Calculated properties

Q: What does DFT-r2SCAN give for B1 PbS?
A: The conventional cell volume is 212.5 Å³ and the number of atoms in the cell is 8.

Task: estimate the DFT-PBE result for pyrite-type IrSe2.
Answer: conventional cell volume 226.5 Å³ and number of atoms in the cell 12

Task: estimate the DFT-PBEsol result for CoGe2Ni (space group Pmc2_1, orthorhombic).
Answer: conventional cell volume (Z = 2) 103.3 Å³ and volume per atom 12.91 Å³

Q: What does DFT-PBEsol give for InLi2Se4Y (space group P2/m, monoclinic)?
A: The conventional cell volume is 173.4 Å³, the number of formula units Z is 1 and the volume per atom is 21.68 Å³.

Q: What does DFT-r2SCAN give for fluorite-type AuIn2?
A: The conventional cell volume (Z = 4) is 284.2 Å³.

Task: estimate the r2SCAN+rVV10 result for AuPt2Sr6 (space group P-31m, trigonal).
Answer: conventional cell volume 343.6 Å³ and number of formula units Z 1

Q: What does SCAN give for NaLi2YP2 (space group P-3m1)?
A: The conventional cell volume (Z = 1) is 104.9 Å³ and the volume per atom is 17.48 Å³.

Task: estimate the DFT-HSE06 result for IK3O (space group Pm-3m, cubic).
Answer: conventional cell volume (5 atoms) 150.8 Å³

Q: What does r2SCAN+rVV10 give for CFeGaLa2 (space group P4/mmm, tetragonal)?
A: The conventional cell volume is 107.6 Å³ and the number of formula units Z is 1.

Q: What does DFT-PBEsol give for Sn2CdHgSe4 (space group P2/m)?
A: The conventional cell volume is 198.2 Å³ and the number of atoms in the cell is 8.

Task: estimate the SevenNet-0+D3(BJ) (machine-learned potential) result for Zn2CdHgTe3Se (space group Cm).
Answer: conventional cell volume 479.3 Å³ and number of formula units Z 2

Task: estimate the rVV10 result for GaIn5Se5Te (space group Cm, monoclinic).
Answer: conventional cell volume (24 atoms) 743.9 Å³ and volume per atom 31.00 Å³